DFT results

formula & space group & functional & result \\
\hline
Al$_2$In$_2$AuCo & R-3m & DFT-r2SCAN & unit cell volume (hexagonal axes, 18 atoms) 348.3 Å³ \\
TaC & P6$_3$mc & DFT-r2SCAN & unit cell volume (Z = 6) 167.0 Å³ \\
YKSSe & R3m & DFT-r2SCAN & unit cell volume (hexagonal axes) 329.1 Å³; number of formula units Z 3 \\
Cs2MgGeTe2S2 & P-421m & HSEsol & unit cell volume 526.2 Å³; number of atoms in the cell 16 \\